Computed values

Tl3TiF6 (Immm) by r2SCAN+U shifted to the HSE06 gap => calculated E_onset − Eg 3.34 eV, photon energy at which the direct absorption coefficient reaches 10 μm⁻¹ 5.43 eV, direct contribution to the absorption coefficient at 589 nm 0.15 per μm, ideal solar cell efficiency for a 0.5 μm thick absorber with direct absorption only 9.3 %
LaCrO4 (P21/c) by r2SCAN+U shifted to the HSE06 gap => calculated E_onset − Eg 0.11 eV, photon energy at which the direct absorption coefficient reaches 10 μm⁻¹ 2.51 eV, direct contribution to the absorption coefficient at 589 nm 0.00 per μm, ideal solar cell efficiency for a 0.5 μm thick absorber with direct absorption only 9.8 %
SrPb2O2Te (P21/m) by r2SCAN+rVV10 shifted to the HSE06 gap => calculated E_onset − Eg 0.36 eV, photon energy at which the direct absorption coefficient reaches 10 μm⁻¹ 2.41 eV, direct contribution to the absorption coefficient at 589 nm 0.57 per μm, ideal solar cell efficiency for a 0.5 μm thick absorber with direct absorption only 16.9 %
CsSr2PaS5 (Immm) by r2SCAN+rVV10 shifted to the HSE06 gap => calculated E_onset − Eg 0.14 eV, photon energy at which the direct absorption coefficient reaches 10 μm⁻¹ 3.10 eV, direct contribution to the absorption coefficient at 589 nm 0.00 per μm, ideal solar cell efficiency for a 0.5 μm thick absorber with direct absorption only 8.8 %
Rb4La3NpSe8 (R-3m) by r2SCAN+rVV10 shifted to the HSE06 gap => calculated E_onset − Eg 0.10 eV, photon energy at which the direct absorption coefficient reaches 10 μm⁻¹ 3.85 eV, direct contribution to the absorption coefficient at 589 nm 0.42 per μm, ideal solar cell efficiency for a 0.5 μm thick absorber with direct absorption only 18.2 %
ZrSnS3 (Pnma) by r2SCAN+rVV10 shifted to the HSE06 gap => calculated E_onset − Eg 0.33 eV, photon energy at which the direct absorption coefficient reaches 10 μm⁻¹ 2.60 eV, direct contribution to the absorption coefficient at 589 nm 2.3 per μm, ideal solar cell efficiency for a 0.5 μm thick absorber with direct absorption only 22.6 %
Cs3Pa2UAs6 (C2/m) by r2SCAN+rVV10 shifted to the HSE06 gap => calculated E_onset − Eg 0.33 eV, photon energy at which the direct absorption coefficient reaches 10 μm⁻¹ 1.95 eV, direct contribution to the absorption coefficient at 589 nm 32 per μm, ideal solar cell efficiency for a 0.5 μm thick absorber with direct absorption only 23.9 %
In2CrF6 (P-1) by r2SCAN+U shifted to the HSE06 gap => calculated E_onset − Eg 0.20 eV, photon energy at which the direct absorption coefficient reaches 10 μm⁻¹ 5.11 eV, direct contribution to the absorption coefficient at 589 nm 0.00 per μm, ideal solar cell efficiency for a 0.5 μm thick absorber with direct absorption only 7.7 %
Sr3Sn2 (P43212) by r2SCAN shifted to the HSE06 gap => calculated E_onset − Eg 0.26 eV, photon energy at which the direct absorption coefficient reaches 10 μm⁻¹ 1.01 eV, direct contribution to the absorption coefficient at 589 nm 59 per μm, ideal solar cell efficiency for a 0.5 μm thick absorber with direct absorption only 14.9 %
Pb2ScInBr8 (P2/m) by r2SCAN shifted to the HSE06 gap + SOC => calculated E_onset − Eg 0.27 eV, photon energy at which the direct absorption coefficient reaches 10 μm⁻¹ 2.77 eV, direct contribution to the absorption coefficient at 589 nm 0.00 per μm, ideal solar cell efficiency for a 0.5 μm thick absorber with direct absorption only 14.7 %
TlSbTe2 (thallium antimony ditelluride) (R-3m) by r2SCAN+rVV10 shifted to the HSE06 gap => calculated E_onset − Eg 0.46 eV, photon energy at which the direct absorption coefficient reaches 10 μm⁻¹ 1.21 eV, direct contribution to the absorption coefficient at 589 nm 140 per μm, ideal solar cell efficiency for a 0.5 μm thick absorber with direct absorption only 5.0 %
Bi2AuNpO8 (P-1) by r2SCAN shifted to the HSE06 gap => calculated E_onset − Eg 0.35 eV, photon energy at which the direct absorption coefficient reaches 10 μm⁻¹ 3.33 eV, direct contribution to the absorption coefficient at 589 nm 0.00 per μm, ideal solar cell efficiency for a 0.5 μm thick absorber with direct absorption only 9.4 %